Computed values

At the HSE06 with spin–orbit coupling level, holes in Ca2O6RhTa in P21/c, #14 shows a thermoelectric power at 300 K and a carrier density of 1e+18 cm⁻³ of 715 μV K⁻¹, a thermoelectric power at 300 K and a carrier density of 1e+19 cm⁻³ of 517 μV K⁻¹, a thermoelectric power at 300 K and a carrier density of 1e+20 cm⁻³ of 323 μV K⁻¹ and a thermoelectric power at 300 K and a carrier density of 1e+21 cm⁻³ of 155 μV K⁻¹.
At the DFT (r2SCAN) level, Al2O7Te2 in C2/c, #15 shows a shortest Al–O distance of 1.75 Å and a shortest Te–O distance of 1.85 Å.
At the DFT (r2SCAN) level, Sc3SiSe2 in Immm shows a ΔHf of -1.54 eV/atom.
According to DFT (r2SCAN), Al3BaRu in Pm-3m, #221 has a bulk elastic modulus of 79 GPa.
According to DFT (r2SCAN), AuIrSc2 in P4/mmm, #123 has an energy width ΔE of the hyperbolic window of 0.00 eV and a mean interband ε″ (800–2500 nm) of 26.
At the DFT (r2SCAN) level, AlNaP2S6 in Fdd2, #43 (remark: without LO-TO splitting) shows a top zone-centre optical mode of 620 cm-1.
At the DFT (r2SCAN) level, LaFeAl3 in Pm-3m shows a bare conduction-electron plasma energy Ep of 2.07 eV, a lowest plasmon energy ħω_pl of 14.05 eV, a solar absorptance αs (opaque) of 51 %, a visible light transmittance of a 10 nm film of 24 % and a mean interband ε″ (800–2500 nm) of 22.
At the DFT (r2SCAN) level, TmZn3 in Pnma, #62 shows a 5d-projected electron count per Tm site in the occupied bands of 2.9, an occupied Tm 5d band centre relative to EF of -2.14 eV, a 3d-projected electron count per Zn site in the occupied bands of 9.9 and an occupied Zn 3d band centre relative to EF of -7.38 eV.
At the DFT (r2SCAN) level, briartite (Cu2FeGeS4) shows a S c-axis RMS displacement at 298 K of 0.091 Å and a S RMS displacement ⊥ c at 298 K of 0.093 Å.
According to r2SCAN with spin–orbit coupling, CoGeZr4 in P4/mcc, #124 has an orbital magnetic moment of zirconium with spins along c of -0.002 Bohr magnetons, an orbital moment μL of Zr for spins parallel to the a axis of -0.003 Bohr magnetons and an orbital moment μL of Co for spins parallel to the a axis of 0.029 Bohr magnetons.
At the DFT (r2SCAN) level, H3Lu2O9P3 in Pnma, #62 shows a net spin moment of 0.00 μ_B/atom.
At the DFT (r2SCAN) level, the (001) face of Hf2N6ScZr3 in C2/m, #12 (outermost layer half a plane of Zr, subsurface 3 N) shows a work function Φ of 3.82 eV.
At the DFT (r2SCAN) level, H6InO6Rb3 in R-3c, #167 shows an average Bader volume per Rb atom of 25.8 Å3, an average Bader volume per In atom of 11.8 Å3, an average Bader volume per O atom of 17.7 Å3 and an average Bader volume per H atom of 3.5 Å3.
According to r2SCAN+rVV10, Ac2Li3Se6Y in C2/m, #12 has an electron band mass of 0.56 mₑ.
At the DFT (r2SCAN) level, CrSe3U in Pnma, #62 shows a calculated insulating-spin bandgap of 1.72 eV.
At the DFT (r2SCAN) level, melilite-type Be2Nd2O7Si (remark: 4f levels left out) shows a calculated E_gap of 5.63 eV.
At the DFT (r2SCAN) level, PS3Y4 in I4/mmm, #139 shows a ρ × λ (worst axis) of 23.5 ×10⁻¹⁶ Ω m².
At the DFT (r2SCAN) level, BaO6OsSc in P312, #149 shows a Sc quadrupolar coupling constant CQ (absolute value) of 5.83 MHz, a highest NQR transition frequency for Sc of 1.25 MHz, an EFG tensor eigenvalue Vzz for O of -5.08 ×10²¹ V/m², a quadrupole asymmetry parameter for oxygen of 0.86, an O quadrupolar coupling constant CQ (absolute value) of 3.14 MHz and a highest NQR transition frequency for O of 0.851 MHz.
At the PBEsol with spin–orbit coupling level, HfTe4 in P4/mcc, #124 shows a ħΩ_p of 2.3 eV, a ⟨v_F²⟩^(1/2) of 0.46 ×10⁶ m/s, a ħω_ln of 9.5 meV, an α²F(ω)/ω-weighted RMS phonon energy of 12 meV, a λ⟨(ħω)²⟩ of 36 meV² and a phonon energy at 50% of the integrated e-ph coupling strength λ of 12 meV.
According to r2SCAN with spin–orbit coupling, electrons in C4H7N8NaO3 in P-1 has a maximum PF/τ at 300 K of 7.2 ×10¹⁰ W/(m K² s), a maximum PF/τ at 600 K of 9.7 ×10¹⁰ W/(m K² s) and a maximum PF/τ at 900 K of 11 ×10¹⁰ W/(m K² s).
At the r2SCAN+U level, Ba3O9TaTi2 in P-3m1, #164 shows a ρ × λ (worst axis) of 72.4 ×10⁻¹⁶ Ω m² and a transport spin polarization of 100 %.
At the r2SCAN+U+rVV10 shifted to the HSE06 gap level, Cl6Cs2IMn in I4/mmm, #139 shows a direct absorption onset at α = 10 μm⁻¹ of 1.56 eV and an ideal PCE at 0.5 μm absorber thickness (direct transitions only) of 29.5 %.
At the DFT (r2SCAN) level, GaNbO2 in R3m shows a ΔHf of -1.95 eV/atom.
At the DFT (PBEsol) level, Bi2Se3 in R-3c (remark: doubtful) shows a direction-averaged optical dielectric constant of 18.52 and a directionally averaged long-wavelength refractive index of 4.303. In experiments on Bi2Se3 (phase not stated), the electronic permittivity is 29 (in the basal plane, 15 K, infrared reflectance).